First-principles data

Ti2VO5 [C2/c] | HSE06 | computed least direct gap: 1.23 eV
BaAgAuGeSe4 [C2] | HSE06 | computed least direct gap: 0.82 eV | computed band gap with spin-orbit coupling: 0.80 eV | computed least direct gap with spin-orbit coupling: 0.80 eV
Tl2YScTe4 [P2/m] | HSE06 | computed least direct gap: 0.76 eV | computed band gap with spin-orbit coupling: 0.51 eV | computed least direct gap with spin-orbit coupling: 0.61 eV
GaP3O9 [P21/c] | HSE06 | computed least direct gap: 7.41 eV | computed band gap with spin-orbit coupling: 7.41 eV
KGdMgTe3 [Cmcm] | r2SCAN+rVV10 | computed least direct gap: 2.01 eV | computed band gap with spin-orbit coupling: 1.62 eV
Y2MgS4 [Cmc21] | HSE06 | computed least direct gap: 2.70 eV | computed band gap with spin-orbit coupling: 2.21 eV; vs experiment: Y2MgS4 (monoclinic): band gap = 2.38 eV
HPC-Bi2O3 | r2SCAN | computed least direct gap: 2.20 eV; vs experiment: Bi2O3 (β, tetragonal, P-421c): band gap = 2.58 eV
CrHI4 [C2/c] | r2SCAN+U+rVV10 | computed least direct gap: 1.16 eV | computed band gap with spin-orbit coupling: 0.93 eV
LaAuSnTe3 [Cmcm] | HSE06 | computed least direct gap: 1.29 eV | computed band gap with spin-orbit coupling: 0.50 eV | computed least direct gap with spin-orbit coupling: 1.13 eV
ordered AgSn0.5Ge0.5S2 [Pmn21] | r2SCAN | computed least direct gap: 1.96 eV | computed band gap with spin-orbit coupling: 1.75 eV
CsTa2(P3O10)(PO4)2 [P-1] | HSE06 | computed least direct gap: 4.64 eV | computed band gap with spin-orbit coupling: 4.56 eV | computed least direct gap with spin-orbit coupling: 4.56 eV
Ba4(HF2)(PF6)3F4 [P-1] | r2SCAN | computed least direct gap: 7.26 eV
C28H20CoN8O12 [C2] | HSE06 | computed least direct gap: 2.63 eV
wurtzite-derived BeCN2 | HSE06 | computed least direct gap: 7.18 eV | density: 3.36 g/cm³ | energy above competing phases: 94 meV/atom
P2Se3 [P21/c] | HSE06 | computed least direct gap: 2.63 eV | computed band gap with spin-orbit coupling: 2.47 eV
ZrSn(PO4)2 [C2/m] | HSE06 | computed least direct gap: 5.10 eV | computed band gap with spin-orbit coupling: 4.92 eV | computed least direct gap with spin-orbit coupling: 5.02 eV
CdZrF6 [Fm-3m] | HSE06 | computed least direct gap: 8.60 eV
C12H12Cl4N2O2U [P-1] | HSE06 | computed least direct gap: 3.12 eV | computed band gap with spin-orbit coupling: 3.12 eV | computed least direct gap with spin-orbit coupling: 3.12 eV
ordered Bi2Zr0.75Ti1.25O7 [P1] | HSE06 | computed least direct gap: 4.03 eV | computed band gap with spin-orbit coupling: 3.68 eV | density: 7.22 g/cm³ | energy above competing phases: 24 meV/atom
RaGa(BO3)F2 [P63/m] | HSE06 | computed least direct gap: 7.22 eV | computed band gap with spin-orbit coupling: 6.85 eV | computed least direct gap with spin-orbit coupling: 7.14 eV
CaPa2F11 [Ibam] | HSE06 | computed least direct gap: 0.17 eV
Li3Ru2O6 [C2/m] | HSE06 | computed least direct gap: 1.53 eV
Tl3Ce3TiS8 [R-3m] | HSE06 | computed least direct gap: 1.30 eV
Ca3Al2O6 [R-3] | HSE06 | computed least direct gap: 4.97 eV